Calculated properties

Q: What does PET-OMAD-S (machine-learned potential) give for Cs<sub>4</sub>Si<sub>3</sub>S<sub>3</sub> (space group Fmm2)?
A: The cell volume V is 1350 Å³ and the number of atoms in the cell is 40.

Q: What does DFT-r2SCAN give for Na<sub>4</sub>SeS (space group P4/mmm)?
A: The unit cell volume is 146.8 Å³, the number of formula units Z is 1 and the volume per atom is 24.46 Å³.

Q: What does DFT-r2SCAN give for ZnCd<sub>2</sub>S<sub>2</sub>Te (space group Cm)?
A: The unit cell volume is 313.4 Å³ and the number of atoms in the cell is 12.

Q: What does GFN1-xTB (tight binding) give for ordered In<sub>0.5</sub>Ga<sub>0.5</sub>N (space group F-43m)?
A: The unit cell volume (64 atoms) is 957.6 Å³.

Q: What does DFT-PBE give for lithium hydride (space group Fm-3m)?
A: The conventional cell volume (8 atoms) is 64.39 Å³.

Task: estimate the DFT-r2SCAN result for In<sub>5</sub>B<sub>2</sub>AsSb<sub>6</sub> (space group R3m).
Answer: cell volume V (hexagonal axes) 1230 Å³ and number of atoms in the cell 42

Task: estimate the DFT-PBE result for Sn<sub>2</sub>LaKO<sub>6</sub> (space group P4/mmm).
Answer: cell volume (Z = 1) 138.5 Å³ and volume per atom 13.85 Å³

Q: What does MACE-MPA-0 (machine-learned potential) give for Rh4NiCu5 (space group P3m1)?
A: The volume of the conventional unit cell is 130.0 Å³ and the number of atoms in the cell is 10.